Formula	Space group	Functional	Volume of the unit cell (16 atoms) [Å³]
HgBeTe2	I-42d	HSE06+D3	423.7